First-principles data

MgHgIn2 (P4/mmm); r2SCAN+rVV10; highest Drude plasma frequency along any direction: 9.62 eV